Computed values

[r2SCAN] orthorhombic CaNSnSr [#63]: Ca quadrupolar coupling magnitude = 4.76 MHz, highest Ca NQR frequency = 1.01 MHz, principal EFG component V_zz at the Sn site = -8.03 ×10²¹ V/m², EFG asymmetry parameter η at the Sn site = 0.79, principal EFG component V_zz at the N site = -0.94 ×10²¹ V/m², EFG asymmetry parameter η at the N site = 0.27
[r2SCAN with HSE06 band edges] orthorhombic HgS2Zn [#31], Hg interstitial (Hg_i) (remark: further charges may be stable): ε(0/+2) − E_v = 1.31 eV, E_c − ε(0/+2) = 0.18 eV
[r2SCAN+rVV10 with HSE06 band edges] hexagonal AlN (11-20)/cubic SiGe (110): valence band offset of AlN with respect to SiGe = -3.12 eV, conduction band offset of AlN with respect to SiGe = 1.52 eV
[r2SCAN] orthorhombic Au2Ni2Y5 [#64]: principal EFG component V_zz at the Ni site = -1.03 ×10²¹ V/m², EFG asymmetry parameter η at the Ni site = 0.08, Ni quadrupolar coupling magnitude = 4.05 MHz, highest Ni NQR frequency = 2.03 MHz
[r2SCAN] hexagonal CHfSZr [#186]: heat of formation = -1.5 eV per atom
[r2SCAN] zircon-type ScAsO4 [I41/amd], at 300 K: median mean free path Λ of thermal energy carriers = 25 nm, median group velocity of heat-carrying phonons = 3.6 km s⁻¹, median lifetime of heat-carrying phonons = 5.0 ps
[r2SCAN+rVV10] Ru-terminated RuSi (111)–Ir (111) interface (remark: this method failed its lab check): interfacial work of separation = 4.00 J/m^2, work of adhesion (capped at twice the metal surface energy) = 4.00 J/m^2, contact angle θ = 68 deg
[r2SCAN] Cs3Bi2Br9 [P-3m1]: heat of formation = -1.4 eV per atom
[r2SCAN] orthorhombic Bi3Cl2KO4 [#63]: O 2p orbital occupancy per atom = 5.0, centroid of the occupied O 2p PDOS (E_VBM = 0) = -2.19 eV, Cl 3p orbital occupancy per atom = 5.7, centroid of the occupied Cl 3p PDOS (E_VBM = 0) = -1.48 eV
[HSE06 + spin-orbit coupling] AlxGa1−xN (x = 0.6875)/AlxGa1−xN (x = 0.1875), strained to GaN (0001): conduction band offset of Al0.1875Ga0.8125N with respect to Al0.6875Ga0.3125N = -0.602 eV, calculated band gap E_g of Al0.6875Ga0.3125N = 4.45 eV, calculated band gap E_g of Al0.1875Ga0.8125N = 3.57 eV
[r2SCAN] trigonal Gd2HfN3 [#164]: optical dielectric constant (real part, 633 nm) = 0.61, imaginary part of the dielectric function at 633 nm = 1.1
[r2SCAN] tetragonal Al2MoZn [#119] (remark: metallic, and in good metals electrons carry most of the heat): Pugh ratio (K/G) = 1.36, longitudinal sound velocity = 6.98 km s⁻¹, transverse elastic wave velocity v_t = 4.25 km s⁻¹, average elastic wave velocity v_m = 4.70 km s⁻¹, θ_D = 574 K, minimum lattice thermal conductivity = 1.5 W m⁻¹ K⁻¹
[MACE-MPA-0 (machine-learned potential)] cubic CuRu2W [#225]: incompressibility = 311 GPa
[r2SCAN+rVV10 shifted to the HSE06 gap] monoclinic CdCl6KPd [#5]: static index of refraction (electronic only) = 1.91, electronic dielectric constant = 3.65, n(589 nm) = 2.00, long-wavelength birefringence = 0.073, refractive-index anisotropy at 589 nm = 0.169, direct optical absorption onset E_onset at 1 μm⁻¹ = 2.01 eV
[HSE06] cubic AsTe [#225], ε_[001] = +1%, uniaxial: calculated VBM–CBM gap = 0.0 eV
[r2SCAN] tetragonal Al4Fe5V [#123] (remark: metallic, and in good metals electrons carry most of the heat): Pugh ratio (K/G) = 1.66, longitudinal sound velocity = 7.00 km s⁻¹, transverse elastic wave velocity v_t = 4.05 km s⁻¹, average elastic wave velocity v_m = 4.49 km s⁻¹, θ_D = 578 K, minimum lattice thermal conductivity = 1.6 W m⁻¹ K⁻¹